Calculated properties

compound, space group, system, method, remark, result
Cs5Np2F12, C2/m, -, r²SCAN, -, magnetisation 0.20 T; spin polarisation at Fermi level 100 %
PuO2Cl2, Pnma, -, r²SCAN, -, effective density of valence states at 300 K 2.3e+20 per cm³; distance to the next valence band of its spin 0.00 eV; distance to the valence top of the other spin 0.15 eV
"a-Se-S-Ge (31 at.% S and 13 at.% Ge, balance Se)", -, -, r2SCAN+rVV10, a learned potential made the glass, harmonic heat capacity (100 K) 0.247 J/(g K); harmonic heat capacity (150 K) 0.301 J/(g K); harmonic heat capacity (200 K) 0.332 J/(g K); harmonic heat capacity (250 K) 0.351 J/(g K); harmonic heat capacity (300 K) 0.362 J/(g K); harmonic heat capacity (400 K) 0.374 J/(g K)
Na3La2CeTe6, C2/m, -, r2SCAN+rVV10, -, largest spin moment within a sphere 1.04 μB
MgHfPd, P4/nmm, -, r²SCAN, -, elastic constant (C11) 159 GPa; elastic constant (C12) 78.5 GPa; elastic constant (C13) 69.2 GPa; elastic constant (C33) 102 GPa; elastic constant (C44) 55.2 GPa; elastic constant (C66) 66.3 GPa
KAuSn3, I4mm, -, r²SCAN, -, states at the Fermi level per eV per atom of its element (Au 5d) 0.10; states at the Fermi level per eV per atom of its element (Sn 5s) 0.055; states at the Fermi level per eV per atom of its element (Sn 5p) 0.52
BaAl2SiS6, P1, at 300 K, r²SCAN, -, median free path (heat carriers) 11 nm; median speed (heat carriers) 2.0 km/s; median lifetime (heat carriers) 5.2 ps
PbEuI4, C2/m, -, r2SCAN+rVV10, -, hole mass within layers 19 m_e; hole density of states mass 14 m_e; effective density of valence states at 300 K 1.4e+21 per cm³; distance to the next valence band of its spin 0.00 eV; distance to the valence top of the other spin 2.32 eV